Calculations on the interface of PbTiO3 with CaHfO3, strained to CaHfO3 (001) with a dielectric-dependent hybrid with spin–orbit coupling yield a VBO (PbTiO3 − CaHfO3) of 1.475 eV, a theoretical energy gap of PbTiO3 of 2.370 eV and a theoretical energy gap of CaHfO3 of 6.698 eV. Calculations on the interface of β-Ga1.75In0.25O3 with β-Al0.75In0.5Ga0.75O3, strained to β-Al0.75In0.5Ga0.75O3 (001) with a dielectric-dependent hybrid with spin–orbit coupling (remark: this method failed a lab check: barrier for holes) yield a VBO (β-Ga1.75In0.25O3 − β-Al0.75In0.5Ga0.75O3) of -0.060 eV. With HSE06 with spin–orbit coupling, we obtain for the interface of Zn0.8125Mg0.1875O with ZnO, strained to Zn0.8125Mg0.1875O (10−10) (remark: this method failed a lab check: barrier for holes) a VBO (Zn0.8125Mg0.1875O − ZnO) of -0.142 eV. With HSE06 with spin–orbit coupling, we obtain for the interface of Al0.5625In0.4375P with GaP0.0625As0.9375, strained to GaAs (001) a VBO (Al0.5625In0.4375P − GaP0.0625As0.9375) of -0.786 eV, a theoretical energy gap of Al0.5625In0.4375P of 2.177 eV and a theoretical energy gap of GaP0.0625As0.9375 of 1.354 eV. Calculations on the interface of AgTaO3 with SrSnO3, strained to GdScO3 (001) with a dielectric-dependent hybrid with spin–orbit coupling yield a VBO (AgTaO3 − SrSnO3) of 1.19 eV, a theoretical energy gap of AgTaO3 of 3.28 eV and a theoretical energy gap of SrSnO3 of 4.50 eV. Calculations on β-Al1.25Ga0.75O3/β-Al0.5Ga1.5O3 on β-Ga2O3(010) with a dielectric-dependent hybrid with spin–orbit coupling (remark: this method failed a lab check: barrier for holes) yield a VBO (β-Al1.25Ga0.75O3 − β-Al0.5Ga1.5O3) of -0.132 eV. With a dielectric-dependent hybrid with spin–orbit coupling, we obtain for the interface of PbHfO3 with Pb0.5Sr0.5ZrO3, strained to PbHfO3 (001) a VBO (PbHfO3 − Pb0.5Sr0.5ZrO3) of -0.046 eV, a theoretical energy gap of PbHfO3 of 3.484 eV and a theoretical energy gap of Pb0.5Sr0.5ZrO3 of 4.290 eV. Calculations on the interface of LaScO3 with KNbO3, strained to LaScO3 (001) with a dielectric-dependent hybrid with spin–orbit coupling yield a VBO (LaScO3 − KNbO3) of -0.278 eV, a theoretical energy gap of LaScO3 of 6.168 eV and a theoretical energy gap of KNbO3 of 2.785 eV. With a dielectric-dependent hybrid with spin–orbit coupling, we obtain for the interface of NaTaO3 with LaScO3, strained to SmScO3 (001) a VBO (NaTaO3 − LaScO3) of -0.126 eV, a theoretical energy gap of NaTaO3 of 4.07 eV and a theoretical energy gap of LaScO3 of 6.20 eV. With a dielectric-dependent hybrid with spin–orbit coupling, we obtain for the interface of LaSc0.75Al0.25O3 with YLuO3, strained to LaSc0.75Al0.25O3 (001) a VBO (LaSc0.75Al0.25O3 − YLuO3) of -0.282 eV, a theoretical energy gap of LaSc0.75Al0.25O3 of 6.285 eV and a theoretical energy gap of YLuO3 of 6.343 eV. Calculations on the interface of PbTi0.75Sn0.25O3 with BaTi0.25Zr0.75O3, strained to BaSn0.5Ti0.5O3 (001) with a dielectric-dependent hybrid with spin–orbit coupling yield a VBO (PbTi0.75Sn0.25O3 − BaTi0.25Zr0.75O3) of 1.266 eV, a theoretical energy gap of PbTi0.75Sn0.25O3 of 2.504 eV and a theoretical energy gap of BaTi0.25Zr0.75O3 of 4.385 eV. With HSE06 with spin–orbit coupling, we obtain for the interface of GaN with Ga0.3125Al0.6875N, strained to GaN (0001) (remark: this method failed a lab check: barrier for holes) a VBO (GaN − Ga0.3125Al0.6875N) of 0.412 eV. Calculations on the interface of β-Ga1.25Al0.75O3 with β-Ga1.75Al0.25O3, strained to β-Ga1.75Al0.25O3 (010) with a dielectric-dependent hybrid with spin–orbit coupling (remark: this method failed a lab check: barrier for holes) yield a VBO (β-Ga1.25Al0.75O3 − β-Ga1.75Al0.25O3) of -0.00352 eV. Calculations on the interface of β-Ga2O3 with β-Ga0.5Al1.5O3, strained to β-Al0.5Ga1.5O3 (001) with a dielectric-dependent hybrid with spin–orbit coupling (remark: this method failed a lab check: barrier for holes) yield a VBO (β-Ga2O3 − β-Ga0.5Al1.5O3) of 0.286 eV. Calculations on the interface of Ba0.5Sr0.5Hf0.75Ti0.25O3 with Pb0.5Ba0.5SnO3, strained to Pb0.5Ba0.5SnO3 (001) with a dielectric-dependent hybrid with spin–orbit coupling yield a VBO (Ba0.5Sr0.5Hf0.75Ti0.25O3 − Pb0.5Ba0.5SnO3) of -0.137 eV, a theoretical energy gap of Ba0.5Sr0.5Hf0.75Ti0.25O3 of 4.578 eV and a theoretical energy gap of Pb0.5Ba0.5SnO3 of 3.025 eV. With a dielectric-dependent hybrid with spin–orbit coupling, we obtain for the interface of YScO3 with LaSc0.75Al0.25O3, strained to PbTiO3 (001) a VBO (YScO3 − LaSc0.75Al0.25O3) of -0.073 eV, a theoretical energy gap of YScO3 of 6.743 eV and a theoretical energy gap of LaSc0.75Al0.25O3 of 6.293 eV. With HSE06 with spin–orbit coupling, we obtain for the interface of AlSb0.875As0.125 with Cd0.6875Hg0.3125Se, strained to AlSb0.875As0.125 (110) a VBO (AlSb0.875As0.125 − Cd0.6875Hg0.3125Se) of 0.794 eV, a theoretical energy gap of AlSb0.875As0.125 of 1.518 eV and a theoretical energy gap of Cd0.6875Hg0.3125Se of 0.806 eV. Calculations on the interface of In0.125Ga0.875As0.875Sb0.125 with GaAs, strained to GaAs (001) with HSE06 with spin–orbit coupling yield a VBO (In0.125Ga0.875As0.875Sb0.125 − GaAs) of 0.261 eV, a theoretical energy gap of In0.125Ga0.875As0.875Sb0.125 of 0.877 eV and a theoretical energy gap of GaAs of 1.304 eV. Calculations on β-Ga2O3/β-Al0.25Ga1.75O3 on β-Ga2O3(001) with a dielectric-dependent hybrid with spin–orbit coupling (remark: this method failed a lab check: barrier for holes) yield a VBO (β-Ga2O3 − β-Al0.25Ga1.75O3) of 0.014 eV. Calculations on the interface of β-Al1.25In0.25Ga0.5O3 with β-Ga1.75In0.25O3, strained to β-Ga1.75In0.25O3 (010) with a dielectric-dependent hybrid with spin–orbit coupling (remark: this method failed a lab check: barrier for holes) yield a VBO (β-Al1.25In0.25Ga0.5O3 − β-Ga1.75In0.25O3) of -0.089 eV. With HSE06 with spin–orbit coupling, we obtain for In0.1875Al0.8125As/Ge0.875Sn0.125 on Ge(110) a VBO (In0.1875Al0.8125As − Ge0.875Sn0.125) of -1.239 eV, a theoretical energy gap of In0.1875Al0.8125As of 1.777 eV and a theoretical energy gap of Ge0.875Sn0.125 of 0.266 eV. With a dielectric-dependent hybrid with spin–orbit coupling, we obtain for AgNb0.75Sb0.25O3/Ba0.5Sr0.5TiO3 on Ba0.5Sr0.5TiO3(001) a VBO (AgNb0.75Sb0.25O3 − Ba0.5Sr0.5TiO3) of 0.324 eV, a theoretical energy gap of AgNb0.75Sb0.25O3 of 2.492 eV and a theoretical energy gap of Ba0.5Sr0.5TiO3 of 3.286 eV. With a dielectric-dependent hybrid with spin–orbit coupling, we obtain for the interface of YInO3 with AgNb0.5Ta0.5O3, strained to YInO3 (001) a VBO (YInO3 − AgNb0.5Ta0.5O3) of -0.572 eV, a theoretical energy gap of YInO3 of 4.80 eV and a theoretical energy gap of AgNb0.5Ta0.5O3 of 2.65 eV. Calculations on KNbO3/Ba0.5Pb0.5Sn0.25Ti0.75O3 on PbTiO3(001) with a dielectric-dependent hybrid with spin–orbit coupling yield a VBO (KNbO3 − Ba0.5Pb0.5Sn0.25Ti0.75O3) of -0.628 eV, a theoretical energy gap of KNbO3 of 2.958 eV and a theoretical energy gap of Ba0.5Pb0.5Sn0.25Ti0.75O3 of 2.797 eV. Calculations on the interface of KTaO3 with SrHfO3, strained to KTaO3 (001) with a dielectric-dependent hybrid with spin–orbit coupling yield a VBO (KTaO3 − SrHfO3) of 0.172 eV, a theoretical energy gap of KTaO3 of 3.775 eV and a theoretical energy gap of SrHfO3 of 6.313 eV. With a dielectric-dependent hybrid with spin–orbit coupling, we obtain for the interface of β-Ga1.25Al0.75O3 with β-Al0.25In0.25Ga1.5O3, strained to β-Ga1.25Al0.75O3 (010) (remark: this method failed a lab check: barrier for holes) a VBO (β-Ga1.25Al0.75O3 − β-Al0.25In0.25Ga1.5O3) of -0.040 eV. With HSE06 with spin–orbit coupling, we obtain for the interface of GaN with Ga0.5Al0.5N, strained to GaN (0001) (remark: this method failed a lab check: barrier for holes) a VBO (GaN − Ga0.5Al0.5N) of 0.340 eV. With HSE06 with spin–orbit coupling, we obtain for the interface of ZnTe0.0625Se0.9375 with Ge0.875Si0.125, strained to GaAs (110) a VBO (ZnTe0.0625Se0.9375 − Ge0.875Si0.125) of -1.334 eV, a theoretical energy gap of ZnTe0.0625Se0.9375 of 2.186 eV and a theoretical energy gap of Ge0.875Si0.125 of 0.764 eV. With HSE06 with spin–orbit coupling, we obtain for the interface of Ge with AlP0.0625As0.9375, strained to Ge (110) a VBO (Ge − AlP0.0625As0.9375) of 1.293 eV, a theoretical energy gap of Ge of 0.716 eV and a theoretical energy gap of AlP0.0625As0.9375 of 1.984 eV. Calculations on the interface of Ga0.4375Al0.5625As with In0.4375Al0.5Ga0.0625P, strained to GaAs (110) with HSE06 with spin–orbit coupling yield a VBO (Ga0.4375Al0.5625As − In0.4375Al0.5Ga0.0625P) of 0.463 eV, a theoretical energy gap of Ga0.4375Al0.5625As of 1.943 eV and a theoretical energy gap of In0.4375Al0.5Ga0.0625P of 2.187 eV. With a dielectric-dependent hybrid with spin–orbit coupling, we obtain for the interface of BaGe0.5Sn0.5O3 with Sr0.5Ca0.5Hf0.25Sn0.75O3, strained to BaGe0.5Sn0.5O3 (001) a VBO (BaGe0.5Sn0.5O3 − Sr0.5Ca0.5Hf0.25Sn0.75O3) of 0.429 eV, a theoretical energy gap of BaGe0.5Sn0.5O3 of 2.04 eV and a theoretical energy gap of Sr0.5Ca0.5Hf0.25Sn0.75O3 of 5.42 eV. With a dielectric-dependent hybrid with spin–orbit coupling, we obtain for the interface of PbSnO3 with LaY0.5Sc0.5O3, strained to LaY0.5Sc0.5O3 (001) a VBO (PbSnO3 − LaY0.5Sc0.5O3) of 0.642 eV, a theoretical energy gap of PbSnO3 of 2.931 eV and a theoretical energy gap of LaY0.5Sc0.5O3 of 6.542 eV.